DFT results

SmAuSn (space group P6_3mc, hexagonal), hole transport | HSE | S (900 K, doping 1e+18 cm⁻³): -15 μV K⁻¹ | S (900 K, doping 1e+19 cm⁻³): -14 μV K⁻¹ | S (900 K, doping 1e+20 cm⁻³): -5 μV K⁻¹ | S (900 K, doping 1e+21 cm⁻³): 24 μV K⁻¹
KPaO2S (space group P4mm, tetragonal) | HSE | theoretical energy gap: 3.65 eV